First-principles data

compound	symmetry	functional	result
monoclinic calcium vanadium oxide CaV₂O₄	P2₁/c	r2SCAN+U	unit-cell volume 296.5 Å³; number of formula units Z 4
LaYPtPd	Amm2	r2SCAN	unit cell volume (8 atoms) 190.1 Å³; volume per atom 23.76 Å³